Calculated properties

We ran PET-OMat-S (machine-learned potential) on VNi5As (space group No. 123) and found that its formation energy is -0.20 eV/atom.